MnPb3K2O8 in R3m by HSE06 => Young's modulus calculated with HSE06 46 GPa, G-modulus 17 GPa, B 59 GPa, longitudinal wave velocity 3.706 km s⁻¹
GeSi7 in P-43m by HSE06 => Young's modulus calculated with HSE06 164 GPa, G-modulus 67.5 GPa, bulk modulus K at the HSE06 level 95 GPa, Poisson ratio ν of the polycrystalline aggregate 0.212